KLiTiSe<sub>3</sub> (space group #15)
functional: r2SCAN+rVV10 shifted to the HSE06 gap
calculated offset of the absorption onset above the band gap: 0.03 eV
direct absorption onset at α = 10 μm⁻¹: 2.11 eV
α<sub>dir</sub>(589 nm): 9.9 per μm
ideal solar cell efficiency for a 0.5 μm thick absorber with direct absorption only: 30.2 %

CaFeV(P<sub>2</sub>O<sub>7</sub>)<sub>2</sub> (space group #1)
functional: r2SCAN+U shifted to the HSE06 gap
calculated offset of the absorption onset above the band gap: 0.71 eV
direct absorption onset at α = 10 μm⁻¹: 3.87 eV
α<sub>dir</sub>(589 nm): 1.7 per μm
ideal solar cell efficiency for a 0.5 μm thick absorber with direct absorption only: 9.5 %